Calculated properties

r2SCAN+rVV10 predicts that ZnMnAl4Se8 in P-4 has a one-dimensional r.m.s. amplitude of vibration of zinc atoms at 0 K of 0.049 Å, a one-dimensional r.m.s. amplitude of vibration of manganese atoms at 0 K of 0.051 Å, a one-dimensional r.m.s. amplitude of vibration of aluminum atoms at 0 K of 0.052 Å and a one-dimensional r.m.s. amplitude of vibration of selenium atoms at 0 K of 0.044 Å.

r2SCAN meta-GGA predicts that Na2WO4 in Fd-3m has a one-dimensional r.m.s. amplitude of vibration of sodium atoms at 0 K of 0.063 Å, a one-dimensional r.m.s. amplitude of vibration of tungsten atoms at 0 K of 0.031 Å and a one-dimensional r.m.s. amplitude of vibration of oxygen atoms at 0 K of 0.061 Å.

r2SCAN meta-GGA predicts that As₂BaO₆ in C2/c has a one-dimensional r.m.s. amplitude of vibration of barium atoms at 0 K of 0.038 Å, a one-dimensional r.m.s. amplitude of vibration of arsenic atoms at 0 K of 0.036 Å and a one-dimensional r.m.s. amplitude of vibration of oxygen atoms at 0 K of 0.057 Å.

r2SCAN meta-GGA predicts that AlBaN₅O₃Si₄ in Cmc2₁ has a one-dimensional r.m.s. amplitude of vibration of barium atoms at 0 K of 0.042 Å, a one-dimensional r.m.s. amplitude of vibration of aluminum atoms at 0 K of 0.043 Å, a one-dimensional r.m.s. amplitude of vibration of silicon atoms at 0 K of 0.039 Å, a one-dimensional r.m.s. amplitude of vibration of oxygen atoms at 0 K of 0.058 Å and a one-dimensional r.m.s. amplitude of vibration of nitrogen atoms at 0 K of 0.053 Å.

r2SCAN meta-GGA predicts that BaSn₂ in P-3m1 has a one-dimensional r.m.s. amplitude of vibration of barium atoms at 0 K of 0.044 Å and a one-dimensional r.m.s. amplitude of vibration of tin atoms at 0 K of 0.042 Å.

r2SCAN+U gives Co₃MgNiO₈ in R-3m a one-dimensional r.m.s. amplitude of vibration of magnesium atoms at 0 K of 0.050 Å, a one-dimensional r.m.s. amplitude of vibration of nickel atoms at 0 K of 0.039 Å, a one-dimensional r.m.s. amplitude of vibration of cobalt atoms at 0 K of 0.034 Å and a one-dimensional r.m.s. amplitude of vibration of oxygen atoms at 0 K of 0.052 Å.

r2SCAN+U predicts that gillespite-type CaCrO₁₀Si₄ has a one-dimensional r.m.s. amplitude of vibration of calcium atoms at 0 K of 0.050 Å, a one-dimensional r.m.s. amplitude of vibration of chromium atoms at 0 K of 0.043 Å, a one-dimensional r.m.s. amplitude of vibration of silicon atoms at 0 K of 0.042 Å and a one-dimensional r.m.s. amplitude of vibration of oxygen atoms at 0 K of 0.063 Å.

r2SCAN meta-GGA predicts that Ca₂La₃O₁₄Sb₃ in R-3m has a one-dimensional r.m.s. amplitude of vibration of calcium atoms at 0 K of 0.050 Å, a one-dimensional r.m.s. amplitude of vibration of lanthanum atoms at 0 K of 0.033 Å, a one-dimensional r.m.s. amplitude of vibration of antimony atoms at 0 K of 0.028 Å and a one-dimensional r.m.s. amplitude of vibration of oxygen atoms at 0 K of 0.056 Å.

r2SCAN+U gives Au₂GaNiO₆ in C2/c a one-dimensional r.m.s. amplitude of vibration of nickel atoms at 0 K of 0.036 Å, a one-dimensional r.m.s. amplitude of vibration of gold atoms at 0 K of 0.027 Å, a one-dimensional r.m.s. amplitude of vibration of gallium atoms at 0 K of 0.038 Å and a one-dimensional r.m.s. amplitude of vibration of oxygen atoms at 0 K of 0.053 Å.

r2SCAN meta-GGA gives C₄NbTi₄ in I4/m a one-dimensional r.m.s. amplitude of vibration of titanium atoms at 0 K of 0.036 Å, a one-dimensional r.m.s. amplitude of vibration of niobium atoms at 0 K of 0.034 Å and a one-dimensional r.m.s. amplitude of vibration of carbon atoms at 0 K of 0.051 Å.

r2SCAN meta-GGA gives C₃Hf₄ in R-3m a one-dimensional r.m.s. amplitude of vibration of hafnium atoms at 0 K of 0.026 Å and a one-dimensional r.m.s. amplitude of vibration of carbon atoms at 0 K of 0.051 Å.

r2SCAN meta-GGA gives Ca₃H₂Pb in Cmcm a one-dimensional r.m.s. amplitude of vibration of calcium atoms at 0 K of 0.057 Å, a one-dimensional r.m.s. amplitude of vibration of lead atoms at 0 K of 0.038 Å and a one-dimensional r.m.s. amplitude of vibration of hydrogen atoms at 0 K of 0.135 Å.

r2SCAN meta-GGA predicts that half-Heusler BiHoPd has a one-dimensional r.m.s. amplitude of vibration of holmium atoms at 0 K of 0.033 Å, a one-dimensional r.m.s. amplitude of vibration of palladium atoms at 0 K of 0.039 Å and a one-dimensional r.m.s. amplitude of vibration of bismuth atoms at 0 K of 0.031 Å.

r2SCAN+rVV10 predicts that BeHgTe₂ in Pmc2₁ has a one-dimensional r.m.s. amplitude of vibration of mercury atoms at 0 K of 0.043 Å, a one-dimensional r.m.s. amplitude of vibration of beryllium atoms at 0 K of 0.074 Å and a one-dimensional r.m.s. amplitude of vibration of tellurium atoms at 0 K of 0.040 Å.

r2SCAN+rVV10 gives GaP₃Sr₃ in Cmce a one-dimensional r.m.s. amplitude of vibration of strontium atoms at 0 K of 0.044 Å, a one-dimensional r.m.s. amplitude of vibration of gallium atoms at 0 K of 0.042 Å and a one-dimensional r.m.s. amplitude of vibration of phosphorus atoms at 0 K of 0.054 Å.

r2SCAN meta-GGA predicts that CsGa3(SeO3)2F6 in P63mc has a one-dimensional r.m.s. amplitude of vibration of cesium atoms at 0 K of 0.050 Å, a one-dimensional r.m.s. amplitude of vibration of gallium atoms at 0 K of 0.039 Å, a one-dimensional r.m.s. amplitude of vibration of selenium atoms at 0 K of 0.039 Å, a one-dimensional r.m.s. amplitude of vibration of oxygen atoms at 0 K of 0.062 Å and a one-dimensional r.m.s. amplitude of vibration of fluorine atoms at 0 K of 0.063 Å.

r2SCAN meta-GGA gives BaF₆Zr in P2₁/c a one-dimensional r.m.s. amplitude of vibration of barium atoms at 0 K of 0.041 Å, a one-dimensional r.m.s. amplitude of vibration of zirconium atoms at 0 K of 0.038 Å and a one-dimensional r.m.s. amplitude of vibration of fluorine atoms at 0 K of 0.065 Å.

r2SCAN meta-GGA gives Ca₄GeS₅ in I4 a one-dimensional r.m.s. amplitude of vibration of calcium atoms at 0 K of 0.051 Å, a one-dimensional r.m.s. amplitude of vibration of germanium atoms at 0 K of 0.060 Å and a one-dimensional r.m.s. amplitude of vibration of sulfur atoms at 0 K of 0.054 Å.

r2SCAN meta-GGA gives hauerite (MnS₂) in Pa-3 a one-dimensional r.m.s. amplitude of vibration of manganese atoms at 0 K of 0.050 Å and a one-dimensional r.m.s. amplitude of vibration of sulfur atoms at 0 K of 0.051 Å.

r2SCAN meta-GGA predicts that AlInO₆W in P-31c has a one-dimensional r.m.s. amplitude of vibration of indium atoms at 0 K of 0.033 Å, a one-dimensional r.m.s. amplitude of vibration of aluminum atoms at 0 K of 0.044 Å, a one-dimensional r.m.s. amplitude of vibration of tungsten atoms at 0 K of 0.027 Å and a one-dimensional r.m.s. amplitude of vibration of oxygen atoms at 0 K of 0.052 Å.

r2SCAN meta-GGA predicts that MgO₄PtZn in Imma has a one-dimensional r.m.s. amplitude of vibration of magnesium atoms at 0 K of 0.048 Å, a one-dimensional r.m.s. amplitude of vibration of zinc atoms at 0 K of 0.041 Å, a one-dimensional r.m.s. amplitude of vibration of platinum atoms at 0 K of 0.025 Å and a one-dimensional r.m.s. amplitude of vibration of oxygen atoms at 0 K of 0.050 Å.

r2SCAN meta-GGA gives Cu2FeGeSe4 in I-42m a one-dimensional r.m.s. amplitude of vibration of copper atoms at 0 K of 0.053 Å, a one-dimensional r.m.s. amplitude of vibration of iron atoms at 0 K of 0.048 Å, a one-dimensional r.m.s. amplitude of vibration of germanium atoms at 0 K of 0.042 Å and a one-dimensional r.m.s. amplitude of vibration of selenium atoms at 0 K of 0.043 Å.

r2SCAN meta-GGA predicts that O₆Pa₂Pb in P-3m1 has a one-dimensional r.m.s. amplitude of vibration of lead atoms at 0 K of 0.037 Å, a one-dimensional r.m.s. amplitude of vibration of protactinium atoms at 0 K of 0.025 Å and a one-dimensional r.m.s. amplitude of vibration of oxygen atoms at 0 K of 0.060 Å.

r2SCAN meta-GGA gives CrVO4-type InPO4 in Cmcm a one-dimensional r.m.s. amplitude of vibration of indium atoms at 0 K of 0.035 Å, a one-dimensional r.m.s. amplitude of vibration of phosphorus atoms at 0 K of 0.039 Å and a one-dimensional r.m.s. amplitude of vibration of oxygen atoms at 0 K of 0.056 Å.